Computed values

An O self-interstitial (O_i) in Bi6SeO12 (R-3, #148) was studied in r2SCAN with HSE06 band edges, where its zero phonon line (electron capture at charge 0) equals 1.89 eV, its relaxation energy (electron capture at charge 0) equals 0.83 eV, its mean phonon energy (electron capture at charge 0) equals 57 meV, its lower bound on the Huang Rhys factor (electron capture at charge 0) equals 14.6 and its emission peak if radiative (electron capture at charge 0) equals 1.06 eV. Sr2CdI6 (P-31m, #162) was studied in r2SCAN+rVV10, where its energy above hull equals 31 meV/atom, its cohesive energy equals 3.05 eV/atom, its density equals 4.56 g/cm³ and its formation energy with spin-orbit coupling equals -1.485 eV/atom. Within DFT-r2SCAN, melilite-type dibarium magnesium disilicate (absolute temperature 300 K) is found to have a lattice thermal conductivity within one 100 nm grain (a) of 2.7 W/(m K), a lattice thermal conductivity within one 100 nm grain (b) of 2.7 W/(m K) and a lattice thermal conductivity within one 100 nm grain (c) of 1.8 W/(m K). Within r2SCAN, harmonic, Sc3HfN4 (Pm-3m, #221) is found to have a lowest optical phonon at Γ (negative if imaginary) by r2SCAN of 198 cm⁻¹, a highest phonon at Γ without the LO shift by r2SCAN of 547 cm⁻¹, a lowest phonon among the waves that double the cell (negative if imaginary) by r2SCAN of 128 cm⁻¹, a most imaginary phonon (negative, or 0 if there is none) by r2SCAN of 0 cm⁻¹, a top of the phonon spectrum by r2SCAN of 653 cm⁻¹ and a mean phonon frequency by r2SCAN of 377 cm⁻¹.